[PBE] AgFe₂VO₆ in C2, monoclinic: volume of the conventional unit cell (40 atoms) = 686.4 Å³